Formula, Symmetry, Functional, Remark, Result
Mg3Hf3Ni15Si7, R3m, r2SCAN, -, unit-cell volume (hexagonal axes) 1071 Å³; number of formula units Z 3
Ag2SiSe3, Cmc2_1, r²SCAN+D4, -, unit cell volume (24 atoms) 583.7 Å³
Zn3TeSe2, I212121, PBEsol, -, volume of the unit cell 519.7 Å³; number of atoms in the cell 24
KYb(SO4)2, P-1, r2SCAN, -, unit-cell volume 313.2 Å³; number of formula units Z 2
ZrW3C2, P63/mmc, PBEsol, -, unit cell volume 159.7 Å³; number of atoms in the cell 12
L11 NiCu, R-3m, PET-MAD-S 1.6 (machine-learned potential), -, unit cell volume (hexagonal axes) 64.83 Å³; number of formula units Z 3
fluorite-type CoSi2, -, HSE06, -, volume of the unit cell 148.1 Å³; number of atoms in the cell 12; volume per atom 12.35 Å³
Ni8AgAu, P2/m, HSE06, doubtful: the cell isn't fully relaxed, unit-cell volume (10 atoms) 128.1 Å³
CsCuAs, P-1, PET-OMat-S (machine-learned potential), -, cell volume 190.5 Å³; number of atoms in the cell 6
U4Pt2C3, P4/mmm, PBE, -, unit cell volume (9 atoms) 151.3 Å³
AlP, P4_2/mnm, r2SCAN, -, cell volume V 171.4 Å³; number of formula units Z 4; volume per atom 21.42 Å³
Sn2S2SeTe, P3m1, PBE+D3(BJ), -, cell volume 151.4 Å³; number of formula units Z 1
NbCo3Si5, I-4m2, PET-OMat-S (machine-learned potential), -, volume of the unit cell 246.8 Å³; number of atoms in the cell 18
Tm2Ni7AlAs3, I-4m2, PBE, -, volume of the conventional unit cell (26 atoms) 383.8 Å³; volume per atom 14.76 Å³
LaTcSi, Pnma, r2SCAN, -, unit cell volume (12 atoms) 236.3 Å³
rutile TiO2, -, PBE, -, unit cell volume 64.07 Å³; number of formula units Z 2
MgCdSi2As4, I-4, r2SCAN, -, conventional cell volume 378.4 Å³; number of atoms in the cell 16
Rb2NaHoCl6, I4/m, r²SCAN+rVV10, -, unit-cell volume (Z = 2) 572.2 Å³
Mn2RuInN, P4/mmm, SCAN, doubtful, unit cell volume 66.32 Å³; number of atoms in the cell 5
FeOCl-type ZrNCl, -, r²SCAN+rVV10, -, unit cell volume (6 atoms) 117.9 Å³
BaAlTe2F, P4/mmm, PET-MAD-S 1.6 (machine-learned potential), -, cell volume V (5 atoms) 130.2 Å³; volume per atom 26.05 Å³
PrRh2Zn4, I4/mmm, r2SCAN, -, unit cell volume 225.4 Å³; number of formula units Z 2
CuMnO2, P-1, PBEsol, -, cell volume (4 atoms) 44.66 Å³
Pt3Ru3GeSi2, P-62m, HSE06, -, unit cell volume 127.3 Å³; number of formula units Z 1